First-principles data

MACE-MPA-0 (machine-learned potential) predicts that CaGeO3 perovskite (Pnma) has a unit-cell volume (Z = 4) of 215.5 Å³ and a volume per atom of 10.77 Å³.
hybrid DFT (HSE06) predicts that SrNb2O3(PO4)2 (R-3c, #167) has a unit-cell volume (hexagonal axes, 96 atoms) of 1283 Å³ and a volume per atom of 13.36 Å³.
DFT (r2SCAN) gives K2HgSiO4 (I-4, #82) a unit-cell volume of 254.6 Å³ and a number of formula units Z of 2.
hybrid DFT (HSE06) gives YScAsTe (R3m, #160) a unit-cell volume (hexagonal axes, 12 atoms) of 296.5 Å³.
DFT (r2SCAN) gives Ti3Ni2Ga (P4/mmm, #123) a unit-cell volume of 84.65 Å³ and a number of formula units Z of 1.
DFT (r2SCAN) gives MgVO3 (Cmcm, #63) a unit-cell volume of 277.2 Å³ and a number of formula units Z of 4.
r2SCAN+rVV10 gives Sc2Ir6C (Fm-3m) a unit-cell volume of 504.7 Å³ and a number of atoms in the cell of 36.
PET-OMAD-S+D3(BJ) (machine-learned potential) predicts that zinc-blende AlP has a unit-cell volume (8 atoms) of 159.7 Å³.